| compound | space group | system | functional | mean E_surf [J/m^2] | mean surface stress (fxx + fyy)/2 (tension positive) [N/m] |
|---|---|---|---|---|---|
| (101̄0)-oriented hexagonal Ir-Al compound Ir₂Al₅ surface | P6₃/mmc, no. 194 | 2 Al termination above Al and, on the other side, Al termination above 2 Ir | r2SCAN | 1.62 | 2.4 |
| tetragonal copper mercury gallium selenide (CuHg₂GaSe₄) | I4̄, no. 82 | (102) surface, half a plane of Se termination above Se and CuHg₂GaSe₂ and, on the other side, half a plane of Se termination above CuHg₂GaSe₂ | r2SCAN+rVV10 | 0.52 | 0.4 |
| Cr3CAs | Cmcm | (001) surface, ending in CrAs over Cr and, on the other side, ending in Cr over C | r2SCAN | 1.75 | 1.9 |
| monoclinic magnesium gallium vanadium oxide (MgGa₂V₃O₈) | C2/m, no. 12 | (100) surface, MgVO₄ termination above Ga and, on the other side, Ga termination above V₂O₄ | r2SCAN | 1.30 | 1.1 |
| hexagonal calcium bismuth oxide (Ca₅Bi₃O₁₂) | P6̄2m, no. 189 | (0001) surface, Ca₅O₆ termination above Bi₃O₆ and, on the other side, Bi₃O₆ termination above Ca₅O₆ | r2SCAN | 1.10 | 1.2 |
| (101̄1)-oriented hexagonal SrInAsO surface | P6₃mc, no. 186 | O termination above Sr and, on the other side, In termination above As | r2SCAN | 0.84 | -0.3 |
| Cu2ZnSnSe3S | P1 | (1-10) surface, ending in CuSe over ZnSe and, on the other side, ending in CuSnSeS over ZnSe | r2SCAN | 0.50 | 0.5 |
| tetragonal lanthanum palladium gold germanide (La₂PdAu₃Ge₄) | P4mm, no. 99 | (100) surface, LaPdAuGe₂ termination above LaAu₂Ge₂ and, on the other side, LaAu₂Ge₂ termination above LaPdAuGe₂ | r2SCAN | 1.04 | 2.4 |
| cubic scandium indium oxide (Sc₃InO) | Pm3̄m, no. 221 | (111) surface, O termination above Sc₃In and, on the other side, Sc₃In termination above O | r2SCAN | 1.26 | 0.7 |
| (101̄1)-oriented rhombohedral Zr₅C₃As₂ surface | R3̄m, no. 166 | Zr termination above C, As, Zr and Zr and, on the other side, As termination above Zr, Zr, C, C and Zr | r2SCAN | 1.88 | 2.5 |
| tetragonal titanium molybdenum silicide (TiMo₅Si₂) | P4̄m2, no. 115 | (100) surface, TiMoSi termination above Mo and, on the other side, Mo termination above Mo₂Si | r2SCAN | 2.86 | 2.4 |
| (112)-oriented tetragonal Ag₂HgSiTe₄ surface | I4̄2m, no. 121 | Te termination above Ag₂HgSi and, on the other side, 2 Te termination above Te | r2SCAN+rVV10 | 0.44 | -0.1 |
| tetragonal platinum gallium chromium oxide (PtGaCrO₆) | P4₂nm, no. 102 | (001) surface, GaO₂ termination above PtO₂ and, on the other side, CrO₂ termination above PtO₂ | r2SCAN | 1.79 | 1.5 |
| (011)-oriented orthorhombic Cs₂Al₂As₂O₇ surface | Imm2, no. 44 | half a plane of O termination above Cs | r2SCAN | 0.86 | 0.2 |
| (111)-oriented eta-Nb₃Fe₃N surface | - | 3 Fe termination above 3 Nb and, on the other side, 3 Nb termination above FeN₃ | r2SCAN | 2.39 | 2.5 |
| Cu10Hg3Zn2Sn5S20 | C2 | (11-4) surface, ending in Hg3Zn2Sn5S10 over Cu10S10 and, on the other side, ending in Cu10S10 over Hg3Zn2Sn5S10 | r2SCAN | 0.48 | 0.6 |